Simulation summary

formula	space group	functional	formation energy [eV per atom]
CaZnPI	R-3m	r2SCAN+rVV10	-1.18
Mo5Si2N4Te6S2	P3	hybrid DFT (HSE06)	-0.64
SrV3O7	Pmmn	r2SCAN+U	-2.72
CdGa6GeAs8	P-42m	DFT (r2SCAN)	-0.36
CsLiMg3Bi2Se	Aem2	r2SCAN+rVV10	-0.79
L12 LuPt3	Pm-3m	PBE+D3	-1.04
Y2Pt2In	P4/mbm	SevenNet-l3i5 (machine-learned potential)	-1.11
CrSiTe4	C2/m	r2SCAN+rVV10	-0.18